Calculated properties

ScMgAgAu (F-43m)
functional: r²SCAN
bulk elastic modulus: 94 GPa

HfTiN (C2/m)
functional: r²SCAN
bulk elastic modulus: 182 GPa

Ba2Au3 (Cmcm)
functional: r²SCAN
bulk elastic modulus: 40 GPa

HfZrS2 (Pmma)
functional: SevenNet-l3i5 (machine-learned potential)
bulk elastic modulus: 142 GPa

Ba5(BO3)3Br (C222_1)
functional: r²SCAN
bulk elastic modulus: 65 GPa

VSiC2 (R3m)
functional: PET-OMat-S (machine-learned potential)
bulk elastic modulus: 196 GPa

B19 MoRh (Pmma)
functional: r²SCAN
bulk elastic modulus: 287 GPa

Ca2Mg6Ge3 (P-62m)
functional: r²SCAN
bulk elastic modulus: 45 GPa

In4AsP3 (I-42m)
functional: r²SCAN
bulk elastic modulus: 66 GPa

CsPb3Br7 (C2/m)
functional: r²SCAN+rVV10
bulk elastic modulus: 24 GPa

ZnGaAl (F-43m)
functional: HSE06
bulk elastic modulus: 64 GPa

Ni8P (I4/mmm)
functional: r²SCAN
bulk elastic modulus: 219 GPa

ZrZnInGa (Pmmm)
functional: r²SCAN
bulk elastic modulus: 102 GPa

Ba3Al3Ge2SbO14 (P321)
functional: SevenNet-l3i5+D3(BJ) (machine-learned potential)
bulk elastic modulus: 98 GPa

Ag2TeI4 (I4/m)
functional: GGA-PBEsol
bulk elastic modulus: 12 GPa

LaPd5Sb (R-3)
functional: r²SCAN+rVV10
bulk elastic modulus: 140 GPa

Ir2Rh4Al3Cd3 (Pmmm)
functional: PET-OMat-S (machine-learned potential)
bulk elastic modulus: 163 GPa

SiO2 (Cc)
functional: r²SCAN
bulk elastic modulus: 21 GPa
observed: SiO2 (amorphous, fused silica): bulk modulus = 37 GPa (298 K, adiabatic)

KSrP3O9 (P-1)
functional: r²SCAN+rVV10
bulk elastic modulus: 56 GPa

BaB2Se6 (Cmce)
functional: r²SCAN
bulk elastic modulus: 25 GPa

Cu6GaGe (P4/mmm)
functional: r²SCAN
bulk elastic modulus: 146 GPa

SnGe7Te4 (Cm)
functional: r²SCAN+rVV10
bulk elastic modulus: 36 GPa

Zr6RuIn2 (P-62m)
functional: r²SCAN
bulk elastic modulus: 104 GPa

HfPd2Pt (P4/mmm)
functional: r²SCAN
bulk elastic modulus: 214 GPa